| compound | space group | functional | remark | result |
|---|---|---|---|---|
| Cs<sub>3</sub>AgZn<sub>2</sub>As<sub>3</sub> | P-62m, no. 189 | r2SCAN+rVV10 | - | M<sub>tot</sub> per f.u. 0.00 μB |
| HfAs | P6<sub>3</sub>/mmc, no. 194 | DFT (PBE) | - | magnetic moment per formula unit 0.00 μB |
| Ni2GaO4 | Fd-3m | r2SCAN meta-GGA | - | total spin moment 3.00 μB per formula unit |
| AgCo<sub>3</sub> | Pmmm, no. 47 | DFT (PBEsol) | another spin order may be lower | magnetic moment 4.98 μB/formula unit |
| SrLaBi | I4/mmm, no. 139 | r2SCAN meta-GGA | the magnetic order is undecided | net magnetic moment 0.71 μB per formula unit |
| LaNi | Cmcm, no. 63 | DFT (PBE) | - | net moment per formula unit 0.00 μB |
| Ti<sub>6</sub>BePb<sub>2</sub> | P-62m, no. 189 | r2SCAN meta-GGA | the magnetic order is undecided | M<sub>tot</sub> per f.u. 0.12 μB |
| Na4P2S6 | C2/m | r2SCAN+rVV10 | - | total magnetic moment 0.00 μB per formula unit |
| MnPd<sub>7</sub>As<sub>2</sub> | I4/mmm, no. 139 | r2SCAN meta-GGA | - | total spin moment 4.65 μB/formula unit |
| 3R-niobium disulfide | - | rev-vdW-DF2 | - | net magnetic moment 0.00 μB/formula unit |
| Co<sub>2</sub>FePd<sub>5</sub> | I4/mmm, no. 139 | BEEF-vdW | another spin order may be lower | M<sub>tot</sub> per f.u. 8.75 μB |
| ThCo<sub>3</sub>Ni<sub>2</sub> | P6/mmm, no. 191 | r2SCAN meta-GGA | - | total spin moment per formula unit 0.00 μB |
| MnFeNi<sub>2</sub> | Pmmm, no. 47 | DFT (PBE) | another spin order may be lower | total moment μ<sub>tot</sub> 7.48 μB per formula unit |
| Re2AlB | P63/mmc | r2SCAN meta-GGA | - | magnetic moment per formula unit 0.00 μB |
| Na<sub>2</sub>BiAuO<sub>4</sub> | P-1, no. 2 | r2SCAN meta-GGA | - | net moment per formula unit 0.00 μB |
| Zn2Sn2SbP3 | C2 | r2SCAN+rVV10 | - | total spin moment per formula unit 0.00 μB |
| CrFe<sub>3</sub>B<sub>2</sub> | Fmm2, no. 42 | r2SCAN meta-GGA | - | total spin moment 7.27 μB/formula unit |
| GaCrV<sub>2</sub>O<sub>6</sub> | R3, no. 146 | HSE06 hybrid DFT | - | total spin moment 0.00 μB/formula unit |
| Na<sub>3</sub>NiO<sub>3</sub> | P-1, no. 2 | r2SCAN+U | - | total spin moment per formula unit 0.00 μB |
| Y<sub>8</sub>IrGa<sub>2</sub> | C2/m, no. 12 | r2SCAN meta-GGA | - | total moment μ<sub>tot</sub> 0.00 μB per formula unit |
| La<sub>2</sub>NiS<sub>4</sub> | I4/mmm, no. 139 | PW91 | another spin order may be lower | total moment μ<sub>tot</sub> 0.87 μB per formula unit |
| SrCd<sub>2</sub>Sb<sub>2</sub> | Pnma, no. 62 | r2SCAN meta-GGA | - | magnetic moment per formula unit 0.00 μB |
| CoSi<sub>4</sub> | I4<sub>1</sub>/amd, no. 141 | r2SCAN meta-GGA | - | total magnetic moment 0.00 μB/formula unit |
| EuZr2NbN4 | R-3m | r2SCAN meta-GGA | - | total magnetic moment 0.00 μB/formula unit |
| Sr2CuSiH2 | R3m | r2SCAN meta-GGA | - | net magnetic moment 0.00 μB/formula unit |
| LaAuZnAs2 | P3m1 | r2SCAN meta-GGA | - | total magnetic moment 0.00 μB/formula unit |
| TiNb2Co4Ag | C2/m | DFT (PBEsol) | another spin order may be lower | net moment 2.30 μB/formula unit |
| CoFe | C2/m, no. 12 | r2SCAN meta-GGA | - | net magnetic moment 4.60 μB/formula unit |
| HgCl4 | I4/m | r2SCAN+rVV10 | - | magnetic moment 0.00 μB/formula unit |
| NiAs-type chromium monotelluride | P6<sub>3</sub>/mmc, no. 194 | DFT (PBE) | - | total magnetic moment 3.88 μB per formula unit |
| fergusonite lutetium niobate | C2/c, no. 15 | HSE06 hybrid DFT | - | total spin moment 0.00 μB/formula unit |
| Pb<sub>5</sub>As<sub>2</sub> | R-3m, no. 166 | optB86b-vdW | - | magnetic moment 0.00 μB/formula unit |